Computed values

[r²SCAN] ScIrSi in Pnma: unscreened plasma frequency ω_p from the r²SCAN functional = 1.91 eV, line resistivity at 8 nm linewidth and 300 K (square cross-section, r2SCAN) = 87.9 micro-ohm cm, r2SCAN electron-phonon resistivity at 77 K in the Ziman approximation = 9.61 micro-ohm cm, τ_Drude (300 K, r2SCAN) = 18.0 fs, phonon-limited TCR at 300 K = 0.386 % per K, r2SCAN electrical resistivity anisotropy ratio (max/min) = 2.30